{"compound": "(2 2 1) cubic Tl₃VSe₄ surface", "space_group": "I4̄3m, #217", "method": "r2SCAN+rVV10", "remark": "perhaps lowered by a distortion", "surface energy [J/m²]": 0.35}
{"compound": "orthorhombic SrAl₂S₂Se₂", "space_group": "Cccm, #66", "method": "PET-OMat-S+D3(BJ) (machine-learned potential)", "shear modulus (Hill average) [GPa]": 23.41, "Young's modulus (Hill average) [GPa]": 58.05, "highest zone-centre vibration of the computed cell [cm⁻¹]": 479.6, "Poisson's ratio (Hill average)": 0.240, "longitudinal speed of sound in a polycrystal [km/s]": 4.412, "transverse speed of sound in a polycrystal [km/s]": 2.582}
{"compound": "Mn2FeCr3O8", "space_group": "R-3m", "system": "at 300 K", "method": "r2SCAN+U", "frequency below which heat is carried (50%) [cm-1]": 76, "frequency below which heat is carried (90%) [cm-1]": 212}
{"compound": "B2 TiRu", "space_group": "Pm3̄m, #221", "system": "electrons as charge carriers", "method": "r2SCAN with spin–orbit coupling", "remark": "The undoped crystal's own electrons and holes change the coefficient by 10 μV/K or more up to 10²¹ per cm³ at 300 K, up to 10²¹ at 600 K and up to 10²¹ at 900 K, and the second set's often at heavier doping and lower temperature too. Those values, of which some even have their sign reversed, hang on the overlap, and on giving electrons and holes the same relaxation time. HSE06 gives these bands no gap", "Seebeck coefficient at 900 K (doping 1e+18 per cm³) [μV/K]": 10, "Seebeck coefficient at 900 K (doping 1e+19 per cm³) [μV/K]": 10, "Seebeck coefficient at 900 K (doping 1e+20 per cm³) [μV/K]": 10, "Seebeck coefficient at 900 K (doping 1e+21 per cm³) [μV/K]": 9}
{"compound": "Fm-3m TiN(100) on I4/mmm Sm2O2Te(103)", "method": "r2SCAN+rVV10", "shortest distance across [Å]": 2.05, "interface dipole [eV]": -0.192}
{"compound": "tetragonal Li₆MgO₄", "space_group": "P4₂/nmc, #137", "method": "DFT (r2SCAN)", "energy above hull [meV/atom]": 19, "cohesive energy [eV/atom]": 4.19, "density [g/cm³]": 2.21}
{"compound": "PbBi2MgO8", "space_group": "P-421m", "method": "DFT (r2SCAN)", "density [g/cm³]": 8.23, "energy above competing phases [meV/atom]": 29, "cohesive energy [eV/atom]": 3.92}
{"compound": "Tb2Fe2Si2C", "space_group": "C2/m", "method": "DFT (r2SCAN)", "volume [Å³ per atom]": 15.8}
{"compound": "ScNiBi(110) covered by NbRu(101)", "method": "r2SCAN+rVV10", "shortest distance across [Å]": 2.57, "interface dipole [eV]": 0.96}
{"compound": "trigonal KLiRuCl₆", "space_group": "P3̄1c, #163", "method": "r2SCAN+rVV10", "site moments (Ru) [μB]": 1.33, "site moments (Cl) [μB]": 0.05}
{"compound": "tetragonal ZrMn₂Ga₅", "space_group": "I4/mmm, #139", "method": "DFT (r2SCAN)", "unscreened plasma energy of free electrons [eV]": 3.75, "least unscreened plasma energy over polarisations [eV]": 2.84, "lowest plasmon [eV]": 15.28, "sunlight absorbed by an opaque piece [%]": 43, "daylight through a 10 nm film [%]": 17, "width of hyperbolic range [eV]": 0.00}
{"compound": "cubic HfW₂O₈", "space_group": "P2₁3, #198", "system": "vanadium-for-Hf substitution", "method": "r2SCAN with HSE06 band edges", "emission width at 300 K (electron capture at charge +1) [eV]": 0.66}
{"compound": "Hf2InP", "space_group": "R-3m", "method": "DFT (r2SCAN)", "plasma frequency [eV]": 3.39, "rms Fermi velocity [×10⁵ m/s]": 5.45, "resistivity times mean free path [×10⁻¹⁶ Ω m²]": 24.7, "lowest plasma frequency [eV]": 3.33, "highest plasma frequency [eV]": 3.51, "resistivity times mean free path along best axis [×10⁻¹⁶ Ω m²]": 23.8}
{"compound": "hexagonal ordered Ba₀.₅Ca₀.₅As", "space_group": "P6̄2m, #189", "method": "HSE06 with spin–orbit coupling", "undoped conductivity over relaxation time (300 K) [×10¹⁸ per Ω m s]": 0.00028, "undoped conductivity over relaxation time (600 K) [×10¹⁸ per Ω m s]": 0.080, "undoped conductivity over relaxation time (900 K) [×10¹⁸ per Ω m s]": 0.70}
{"compound": "MoCo7", "space_group": "Pmmm", "method": "DFT (PBEsol)", "formation energy [eV per atom]": 0.08}
{"compound": "monoclinic CaZrGeO₅", "space_group": "C2/c, #15", "system": "under biaxial strain of -1.6% in the (001) plane", "method": "hybrid DFT (HSE06)", "computed band gap [eV]": 5.81}
{"compound": "tetragonal ordered ZrPdCuGa₀.₅Al₀.₅", "space_group": "P4̄m2, #115", "method": "DFT (r2SCAN)", "shear modulus [GPa]": 31.9, "Young's modulus [GPa]": 89.5, "Poisson ratio": 0.40, "density [g/cm³]": 8.16, "hydrostatic bulk modulus [GPa]": 151, "universal anisotropy index": 1.5}
{"compound": "orthorhombic ZnInAlO₄", "space_group": "Cmcm, #63", "method": "DFT (r2SCAN)", "field gradient Vzz (Zn) [×10²¹ V/m²]": -7.81, "field gradient's asymmetry (Zn)": 0.82, "quadrupole coupling size (Zn) [MHz]": 23.0, "highest NQR line (Zn) [MHz]": 6.27, "field gradient Vzz (In) [×10²¹ V/m²]": -7.62, "field gradient's asymmetry (In)": 0.15}
{"compound": "triclinic ZnCrP₂O₇", "space_group": "P1̄, #2", "method": "r2SCAN+U", "electrons per atom (filled shells, Zn 3d)": 10, "band centre from the valence band top (filled shells, Zn 3d) [eV]": -6.59, "electrons per atom (filled shells, Cr 3d)": 4.4, "band centre from the valence band top (filled shells, Cr 3d) [eV]": -1.36, "electrons per atom (filled shells, P 3p)": 1.0, "band centre from the valence band top (filled shells, P 3p) [eV]": -7.56}
{"compound": "monoclinic Zn₄Mg₂Se₄TeS", "space_group": "Cm, #8", "method": "DFT (PBEsol)", "volume [Å³ per atom]": 23.9}
{"compound": "tetragonal ordered ZnTe₀.₅S₀.₅", "space_group": "P4₁2₁2, #92", "method": "r2SCAN+rVV10", "density [g/cm³]": 4.92, "energy above competing phases [meV/atom]": 95, "cohesive energy [eV/atom]": 2.90}
{"compound": "rhombohedral LaGa₃(BO₃)₄", "space_group": "R32, #155", "method": "DFT (r2SCAN)", "hole mass (in the ab plane) [m_e]": 3.8, "hole mass (along c) [m_e]": 19}
{"compound": "triclinic Zn₃Ni₅Fe₁₆O₃₂", "space_group": "P1, #1", "method": "r2SCAN+U", "mean Bader charge (Zn) [e]": 1.34, "mean Bader charge (Ni) [e]": 1.32, "mean Bader charge (Fe) [e]": 1.89, "mean Bader charge (O) [e]": -1.28}
{"compound": "orthorhombic TiNiP", "space_group": "Pnma, #62", "method": "DFT (r2SCAN)", "nearest neighbours (Ni–P) [Å]": 2.25, "nearest neighbours (Ti–P) [Å]": 2.53}